Calculations on Ge$_2$N$_2$O (space group Cmc2$_1$) with MACE-MPA-0 (machine-learned potential) yield a unit cell volume (20 atoms) of 283.1 Å³. With PET-OMAD-S (machine-learned potential), we obtain for InScYMg (space group F$\bar{4}$3m) a unit-cell volume of 379.3 Å³ and a number of atoms in the cell of 16. Calculations on 18R-ZnS (space group R3m) with DFT-PBE yield a volume of the conventional unit cell (hexagonal axes) of 727.7 Å³ and a number of formula units Z of 18. With DFT-r2SCAN, we obtain for ZrHfSrBaO$_6$ (space group F$\bar{4}$3m) a volume of the unit cell of 577.2 Å³ and a number of formula units Z of 4. With PET-OMAD-S (machine-learned potential), we obtain for ScYSi$_2$O$_7$ (space group C2) a unit cell volume of 266.4 Å³ and a number of formula units Z of 2. Calculations on TlNb$_2$ (space group I4/mmm) with DFT-r2SCAN yield a unit-cell volume (Z = 2) of 118.1 Å³. Calculations on GeIr$_2$Se$_5$ (space group P2/m) with r²SCAN+rVV10 yield a volume of the unit cell (Z = 2) of 341.4 Å³. Calculations on TaScYb$_2$O$_6$ (space group R3) with DFT-r2SCAN yield a cell volume V (hexagonal axes) of 390.3 Å³ and a number of atoms in the cell of 30.